When TiPt3Al (space group C2/c) is calculated with r2SCAN meta-GGA, the electric field gradient Vzz at Ti is -1.18 ×10²¹ V/m², the (Vxx − Vyy)/Vzz at the Ti site is 0.57, the absolute value of eQV_zz/h at the titanium nucleus is 7.02 MHz, the highest Ti NQR frequency is 1.45 MHz, the electric field gradient Vzz at Al is 0.68 ×10²¹ V/m² and the (Vxx − Vyy)/Vzz at the Al site is 0.45.
When RuMnY (space group Imma) is calculated with r2SCAN meta-GGA, the electric field gradient Vzz at Y is -0.75 ×10²¹ V/m², the (Vxx − Vyy)/Vzz at the Y site is 0.17, the electric field gradient Vzz at Mn is -5.50 ×10²¹ V/m², the (Vxx − Vyy)/Vzz at the Mn site is 0.40, the absolute value of eQV_zz/h at the manganese nucleus is 43.9 MHz and the highest Mn NQR frequency is 12.8 MHz.
When TlPO4 (space group Cmcm) is calculated with r2SCAN meta-GGA, the electric field gradient Vzz at Tl is -23.4 ×10²¹ V/m², the (Vxx − Vyy)/Vzz at the Tl site is 0.54, the electric field gradient Vzz at P is -1.18 ×10²¹ V/m² and the (Vxx − Vyy)/Vzz at the P site is 0.28.
When Mo6PCl17 (space group Imm2) is calculated with r2SCAN+U+rVV10, the electric field gradient Vzz at P is 2.88 ×10²¹ V/m² and the (Vxx − Vyy)/Vzz at the P site is 0.45.
We ran r2SCAN meta-GGA on AuCo2Ta2 (space group P4/mbm) and found that its electric field gradient Vzz at Ta is 19.1 ×10²¹ V/m², its absolute value of eQV_zz/h at the tantalum nucleus is 1465 MHz, its highest Ta NQR frequency is 307 MHz, its electric field gradient Vzz at Co is 6.10 ×10²¹ V/m² and its (Vxx − Vyy)/Vzz at the Co site is 0.33.
When RhCu3F9 (space group Cc) is calculated with r2SCAN+U, the electric field gradient Vzz at Rh is -8.14 ×10²¹ V/m² and the (Vxx − Vyy)/Vzz at the Rh site is 0.66.
We ran r2SCAN meta-GGA on CdNaAs (space group Pnma) and found that its electric field gradient Vzz at As is -7.10 ×10²¹ V/m², its (Vxx − Vyy)/Vzz at the As site is 0.67, its absolute value of eQV_zz/h at the arsenic nucleus is 53.4 MHz and its highest As NQR frequency is 28.6 MHz.
We ran r2SCAN meta-GGA on ScRbHBP2O9 (space group P-1) and found that its electric field gradient Vzz at B is 0.32 ×10²¹ V/m², its (Vxx − Vyy)/Vzz at the B site is 0.20, its absolute value of eQV_zz/h at the boron nucleus is 0.309 MHz and its highest B NQR frequency is 0.156 MHz.
When Ag2Ca2F7 (space group C2/m) is calculated with r2SCAN meta-GGA, the electric field gradient Vzz at Ag is 9.33 ×10²¹ V/m², the (Vxx − Vyy)/Vzz at the Ag site is 0.11, the electric field gradient Vzz at Ca is -1.69 ×10²¹ V/m², the (Vxx − Vyy)/Vzz at the Ca site is 0.36, the absolute value of eQV_zz/h at the calcium nucleus is 1.66 MHz and the highest Ca NQR frequency is 0.352 MHz.
When spinel CdHo2S4 is calculated with r2SCAN+rVV10, the electric field gradient Vzz at Cd is 0.00 ×10²¹ V/m², the electric field gradient Vzz at S is 5.69 ×10²¹ V/m², the (Vxx − Vyy)/Vzz at the S site is 0.00, the absolute value of eQV_zz/h at the sulfur nucleus is 9.55 MHz and the highest S NQR frequency is 4.78 MHz.
When Ti3Pt4Zn2 (space group C2/m) is calculated with r2SCAN meta-GGA, the electric field gradient Vzz at Zn is -3.27 ×10²¹ V/m², the (Vxx − Vyy)/Vzz at the Zn site is 0.51, the absolute value of eQV_zz/h at the zinc nucleus is 9.65 MHz and the highest Zn NQR frequency is 2.77 MHz.
When YLaTeS (space group R3m) is calculated with r2SCAN+rVV10, the electric field gradient Vzz at La is -1.17 ×10²¹ V/m², the (Vxx − Vyy)/Vzz at the La site is 0.00, the absolute value of eQV_zz/h at the lanthanum nucleus is 5.83 MHz, the highest La NQR frequency is 1.25 MHz, the electric field gradient Vzz at Y is -0.86 ×10²¹ V/m² and the (Vxx − Vyy)/Vzz at the Y site is 0.00.
We ran r2SCAN+rVV10 on C8H6Br2I3S6 (space group Cmcm) and found that its electric field gradient Vzz at Br is 85.4 ×10²¹ V/m², its (Vxx − Vyy)/Vzz at the Br site is 0.09, its absolute value of eQV_zz/h at the bromine nucleus is 637 MHz and its highest Br NQR frequency is 319 MHz.
We ran r2SCAN+rVV10 on SnLaTe (space group P4/nmm) and found that its electric field gradient Vzz at La is 3.56 ×10²¹ V/m², its (Vxx − Vyy)/Vzz at the La site is 0.00, its absolute value of eQV_zz/h at the lanthanum nucleus is 17.7 MHz, its highest La NQR frequency is 3.80 MHz, its electric field gradient Vzz at Sn is -24.5 ×10²¹ V/m² and its (Vxx − Vyy)/Vzz at the Sn site is 0.00.
We ran r2SCAN+rVV10 on Sr2P2Se6 (space group R-3) and found that its electric field gradient Vzz at Se is 46.3 ×10²¹ V/m² and its (Vxx − Vyy)/Vzz at the Se site is 0.03.
We ran r2SCAN meta-GGA on In3Au2IrYGd2 (space group Amm2) and found that its electric field gradient Vzz at Gd is 2.53 ×10²¹ V/m², its absolute value of eQV_zz/h at the gadolinium nucleus is 77.8 MHz, its highest Gd NQR frequency is 44.2 MHz, its electric field gradient Vzz at Y is 1.20 ×10²¹ V/m² and its (Vxx − Vyy)/Vzz at the Y site is 0.45.
When Pu3BiRb4O12 (space group P-1) is calculated with r2SCAN+U, the electric field gradient Vzz at Bi is 58.7 ×10²¹ V/m², the (Vxx − Vyy)/Vzz at the Bi site is 0.59, the absolute value of eQV_zz/h at the bismuth nucleus is 599 MHz and the highest Bi NQR frequency is 97.0 MHz.
We ran r2SCAN meta-GGA on Zn2Pd3Zr (space group P-3m1) and found that its electric field gradient Vzz at Zr is -1.28 ×10²¹ V/m², its (Vxx − Vyy)/Vzz at the Zr site is 0.00, its absolute value of eQV_zz/h at the zirconium nucleus is 5.45 MHz and its highest Zr NQR frequency is 1.64 MHz.
When Al2Rh2Mg (space group P4/mbm) is calculated with r2SCAN meta-GGA, the electric field gradient Vzz at Al is -1.67 ×10²¹ V/m², the (Vxx − Vyy)/Vzz at the Al site is 0.48, the absolute value of eQV_zz/h at the aluminum nucleus is 5.92 MHz and the highest Al NQR frequency is 1.71 MHz.
When Zn5AgBa2 (space group Cmcm) is calculated with r2SCAN meta-GGA, the electric field gradient Vzz at Ag is 12.8 ×10²¹ V/m² and the (Vxx − Vyy)/Vzz at the Ag site is 0.51.
We ran r2SCAN meta-GGA on 2H-NbLiS2 and found that its electric field gradient Vzz at Li is -0.049 ×10²¹ V/m², its (Vxx − Vyy)/Vzz at the Li site is 0.00, its absolute value of eQV_zz/h at the lithium nucleus is 0.047 MHz, its highest Li NQR frequency is 0.024 MHz, its electric field gradient Vzz at Nb is -3.13 ×10²¹ V/m² and its (Vxx − Vyy)/Vzz at the Nb site is 0.00.
We ran r2SCAN+rVV10 on Bi4Rh4Sr3 (space group I-43m) and found that its electric field gradient Vzz at Sr is -11.2 ×10²¹ V/m², its (Vxx − Vyy)/Vzz at the Sr site is 0.00, its absolute value of eQV_zz/h at the strontium nucleus is 82.5 MHz, its highest Sr NQR frequency is 13.8 MHz, its electric field gradient Vzz at Rh is -0.84 ×10²¹ V/m² and its (Vxx − Vyy)/Vzz at the Rh site is 0.00.
When HgPbK2Br6 (space group R3) is calculated with r2SCAN+rVV10, the electric field gradient Vzz at Pb is 3.04 ×10²¹ V/m² and the (Vxx − Vyy)/Vzz at the Pb site is 0.00.
When ZrScAs2 (space group R-3m) is calculated with r2SCAN meta-GGA, the electric field gradient Vzz at Sc is 0.35 ×10²¹ V/m², the (Vxx − Vyy)/Vzz at the Sc site is 0.00, the absolute value of eQV_zz/h at the scandium nucleus is 1.87 MHz, the highest Sc NQR frequency is 0.402 MHz, the electric field gradient Vzz at Zr is -1.14 ×10²¹ V/m² and the (Vxx − Vyy)/Vzz at the Zr site is 0.00.